Within SevenNet-l3i5 (machine-learned potential), Rb2LiAlF6 [P-3m1] is found to have a unit cell volume of 157.5 Å³ and a number of formula units Z of 1. Al2 N1 Ni1 Zr3 [Fd-3m, No. 227] was studied in r²SCAN, where its unit cell volume equals 1737 Å³ and its number of formula units Z equals 16. Si4 Ti1 V1 [Amm2, No. 38] was studied in PET-MAD-S 1.6 (machine-learned potential), where its unit cell volume equals 160.1 Å³, its number of atoms in the cell equals 12 and its volume per atom equals 13.35 Å³. Within r2SCAN+rVV10, Cu1 Dy2 Rb1 Se4 [Cmcm, No. 63] is found to have a unit cell volume of 823.4 Å³ and a number of formula units Z of 4. Within optB86b-vdW, Al5 Mo1 [P6322, No. 182] is found to have a unit cell volume of 184.1 Å³, a number of atoms in the cell of 12 and a volume per atom of 15.34 Å³. Within MACE-MPA-0 (machine-learned potential), HfMn3CuZn [R3m] is found to have a unit cell volume (hexagonal axes) of 241.8 Å³ and a number of formula units Z of 3. Within r2SCAN+U, Br6 Cs2 Mn1 Na1 [I4/mmm, No. 139] is found to have a unit cell volume of 664.2 Å³ and a number of atoms in the cell of 20. Within r2SCAN+rVV10, nitratine (NaNO3) is found to have a unit cell volume (hexagonal axes) of 355.2 Å³, a number of formula units Z of 6 and a volume per atom of 11.84 Å³.